## RhIrCuGa (F-43m)
r2SCAN meta-GGA results
unscreened plasma energy of the conduction electrons: 6.16 eV
lowest volume plasmon energy E_p: 20.54 eV
LSPR quality factor −ε′/ε″ (λ = 633 nm): 0.05
solar absorptivity of the opaque material: 38 %
VLT (10 nm film): 26 %
absorptive part ε_2 of the interband dielectric function averaged from 800 to 2500 nm: 25

## MgCdZnSnS4 (I-4)
DFT (PBEsol) results
volume: 24.3 A^3/atom